DFT results

Within r²SCAN, the monoclinic LaRuSi$_2$(1 0 -1) surface in P2$_1$/m (outermost layer La, subsurface Ru) is found to have a surface energy of 1.62 J/m^2.
A H-on-O substitution in cubic dysprosium sesquioxide (Dy$_2$O$_3$) in Ia-3 (under the most favorable growth conditions for the defect) was studied in r²SCAN with HSE06 band edges, where its defect formation energy of the +1 charge state for E$_F$ at the valence band edge equals -3.94 eV and its defect formation energy of the -1 charge state for E$_F$ at the valence band edge equals 5.79 eV.
Within LDA, orthorhombic ordered InP$_{0.5}$As$_{0.25}$Sb$_{0.25}$ in Amm2 (remark: doubtful: the k-points may have missed a band edge, or a crossing of bands) is found to have a calculated gap between the highest occupied and lowest unoccupied levels of 0.100 eV.
tetragonal Cs$_2$Hg$_2$I$_4$Sn in I4/mmm was studied in r²SCAN+rVV10, where its R at λ = 450 nm equals 24 %, its R at λ = 550 nm equals 27 %, its R at λ = 633 nm equals 28 % and its R at λ = 650 nm equals 27 %.
rhombohedral O$_6$PbRe$_2$ in R-3m was studied in r²SCAN, where its number of 2p electrons per oxygen atom in filled states equals 4.9 and its centre of gravity of the occupied O 2p states with respect to the Fermi energy equals -5.52 eV.
Within r²SCAN, orthorhombic Mn$_2$Pd$_3$Pt$_3$ in Pmmm is found to have a main component V$_{zz}$ of the EFG tensor at Mn of -0.61 ×10²¹ V/m², an EFG asymmetry parameter η at the Mn site of 0.43, a magnitude of the Mn quadrupole coupling constant of 4.85 MHz and a highest Mn NQR frequency of 1.41 MHz.
chalcopyrite AgAlS2 in I-42d was studied in r²SCANh, where its ε$_s$ equals 7.4.
tetragonal Sb$_4$Sc$_5$Te in I4/m was studied in r²SCAN+rVV10, where its pressure coefficient of the highest-frequency mode equals 6.0 cm-1/GPa, its Grüneisen parameter of the highest-frequency mode equals 1.95, its lowest Grüneisen parameter among modes from 50 cm-1 upward equals -0.2 and its elastic bulk modulus equals 72 GPa.
Ag2NiRhF8 in P2/m (at 300 K) was studied in r²SCAN+U, where its phonon thermal conductivity equals 1.7 W m-1 K-1, its k$_L$ (no isotope scattering) equals 1.7 W m-1 K-1, its lattice contribution to the thermal conductivity with 100 nm grains equals 1.6 W m-1 K-1, its lattice thermal diffusivity equals 0.66 mm²/s, its isochoric heat capacity per unit volume equals 2.59 MJ/(m³ K) and its heat-capacity-weighted anharmonic linewidth (% of frequency) equals 7.5.
Sc2Ag3Ge3 in Imma was studied in r²SCAN, where its mean atomic volume equals 18.2 Å3/atom.
A P antisite on the As site in monoclinic AsGePZn in Cc (under the most favorable growth conditions for the defect) was studied in r²SCAN with HSE06 band edges, where its defect formation energy of the 0 charge state for E$_F$ at the valence band edge equals 0.01 eV.
Within r²SCAN+rVV10, tetragonal TaP (101) grown on chalcopyrite ZnSnSb$_2$ (110) is found to have a shortest interatomic distance across the interface of 2.55 Å and an interfacial dipole energy of 0.17 eV.
Within LDA, Y2CBr2 in R-3m (+1.2% shear strain between [11-20] and [0001]) (remark: without LO-TO splitting) is found to have a highest Γ-point phonon frequency of 515 cm-1.
When HfO2 (P21/c) is measured, the linear thermal expansion coefficient is 6.4 10⁻⁶/K (monoclinic, ceramic, mean up to the upper temperature) and the linear thermal expansion coefficient is 6.45 10⁻⁶/K (monoclinic, 298 to 1973 K). Within r²SCAN, monoclinic hafnium(IV) oxide is found to have an axial thermal expansivity (1/a)(da/dT) at room temperature of 5.5 ppm/°C, a b-axis CTE at room temperature of 1.9 ppm/°C and a linear thermal expansion coefficient along the c axis at room temperature of 9.0 ppm/°C.
Within GGA-PBEsol, monoclinic Hf$_2$N$_4$RuTi in P2/m (remark: without LO-TO splitting) is found to have a highest Γ-point phonon frequency of 579 cm-1.
Within GGA-PBEsol, a Ru-on-Sr substitution (4-fold site) in orthorhombic strontium hafnium oxide (SrHfO$_3$) in Cmcm (1 in every 8 substituted) (remark: doubtful) is found to have a highest spin moment of any atom of 2.608 Bohr magnetons.